{"compound": "CuF2·2H2O", "space_group": "C2/m", "method": "r²SCAN+rVV10 shifted to the HSE06 gap", "photon energy at which the direct absorption coefficient reaches 1 μm⁻¹ [eV]": 5.30, "calculated optical absorption onset relative to E_g [eV]": 0.03, "photon energy at which the direct absorption coefficient reaches 10 μm⁻¹ [eV]": 5.90, "linear absorption coefficient (direct transitions, 589 nm) [per μm]": 0.00, "maximum theoretical PV efficiency for a 0.5-micrometer-thick absorber (direct absorption only) [%]": 0.0}
{"compound": "Na2HgGeO4", "space_group": "Pmn21", "method": "r²SCAN shifted to the HSE06 gap", "photon energy at which the direct absorption coefficient reaches 1 μm⁻¹ [eV]": 3.18, "calculated optical absorption onset relative to E_g [eV]": 0.34, "photon energy at which the direct absorption coefficient reaches 10 μm⁻¹ [eV]": 3.62, "linear absorption coefficient (direct transitions, 589 nm) [per μm]": 0.00, "maximum theoretical PV efficiency for a 0.5-micrometer-thick absorber (direct absorption only) [%]": 2.6}
{"compound": "NaCaBiBr6", "space_group": "P-31c", "method": "r²SCAN shifted to the HSE06 gap + spin-orbit coupling", "photon energy at which the direct absorption coefficient reaches 1 μm⁻¹ [eV]": 3.42, "calculated optical absorption onset relative to E_g [eV]": 0.06, "photon energy at which the direct absorption coefficient reaches 10 μm⁻¹ [eV]": 3.42, "linear absorption coefficient (direct transitions, 589 nm) [per μm]": 0.00, "maximum theoretical PV efficiency for a 0.5-micrometer-thick absorber (direct absorption only) [%]": 1.6}
{"compound": "C12H12CdI2N2", "space_group": "C2/c", "method": "r²SCAN+rVV10 shifted to the HSE06 gap", "photon energy at which the direct absorption coefficient reaches 1 μm⁻¹ [eV]": 3.29, "calculated optical absorption onset relative to E_g [eV]": 0.07, "photon energy at which the direct absorption coefficient reaches 10 μm⁻¹ [eV]": 3.89, "linear absorption coefficient (direct transitions, 589 nm) [per μm]": 0.00, "maximum theoretical PV efficiency for a 0.5-micrometer-thick absorber (direct absorption only) [%]": 2.1}
{"compound": "C10H7Br2NO2", "space_group": "P-1", "method": "r²SCAN+rVV10 shifted to the HSE06 gap", "photon energy at which the direct absorption coefficient reaches 1 μm⁻¹ [eV]": 4.15, "calculated optical absorption onset relative to E_g [eV]": 0.07, "photon energy at which the direct absorption coefficient reaches 10 μm⁻¹ [eV]": 4.24, "linear absorption coefficient (direct transitions, 589 nm) [per μm]": 0.00, "maximum theoretical PV efficiency for a 0.5-micrometer-thick absorber (direct absorption only) [%]": 0.0}
{"compound": "NaCdScF6", "space_group": "P42nm", "method": "r²SCAN shifted to the HSE06 gap", "photon energy at which the direct absorption coefficient reaches 1 μm⁻¹ [eV]": 8.06, "calculated optical absorption onset relative to E_g [eV]": 0.55, "photon energy at which the direct absorption coefficient reaches 10 μm⁻¹ [eV]": 8.50, "linear absorption coefficient (direct transitions, 589 nm) [per μm]": 0.00, "maximum theoretical PV efficiency for a 0.5-micrometer-thick absorber (direct absorption only) [%]": 0.0}
{"compound": "C17H16N2", "space_group": "P-1", "method": "r²SCAN+rVV10 shifted to the HSE06 gap", "photon energy at which the direct absorption coefficient reaches 1 μm⁻¹ [eV]": 3.65, "calculated optical absorption onset relative to E_g [eV]": 0.06, "photon energy at which the direct absorption coefficient reaches 10 μm⁻¹ [eV]": 3.84, "linear absorption coefficient (direct transitions, 589 nm) [per μm]": 0.00, "maximum theoretical PV efficiency for a 0.5-micrometer-thick absorber (direct absorption only) [%]": 0.7}
{"compound": "Tl3Cr2Cl9", "space_group": "P63/mmc", "method": "r²SCAN+U+rVV10 shifted to the HSE06 gap", "photon energy at which the direct absorption coefficient reaches 1 μm⁻¹ [eV]": 3.67, "calculated optical absorption onset relative to E_g [eV]": 0.09, "photon energy at which the direct absorption coefficient reaches 10 μm⁻¹ [eV]": 4.54, "linear absorption coefficient (direct transitions, 589 nm) [per μm]": 0.00, "maximum theoretical PV efficiency for a 0.5-micrometer-thick absorber (direct absorption only) [%]": 0.7}
{"compound": "Ba2Cu(AsO4)2", "space_group": "C2/m", "method": "r²SCAN shifted to the HSE06 gap", "photon energy at which the direct absorption coefficient reaches 1 μm⁻¹ [eV]": 4.27, "calculated optical absorption onset relative to E_g [eV]": 0.08, "photon energy at which the direct absorption coefficient reaches 10 μm⁻¹ [eV]": 4.27, "linear absorption coefficient (direct transitions, 589 nm) [per μm]": 0.00, "maximum theoretical PV efficiency for a 0.5-micrometer-thick absorber (direct absorption only) [%]": 0.0}
{"compound": "Li2CdCrCl6", "space_group": "P1", "method": "r²SCAN+U shifted to the HSE06 gap", "photon energy at which the direct absorption coefficient reaches 1 μm⁻¹ [eV]": 3.26, "calculated optical absorption onset relative to E_g [eV]": 0.06, "photon energy at which the direct absorption coefficient reaches 10 μm⁻¹ [eV]": 4.77, "linear absorption coefficient (direct transitions, 589 nm) [per μm]": 0.00, "maximum theoretical PV efficiency for a 0.5-micrometer-thick absorber (direct absorption only) [%]": 1.0}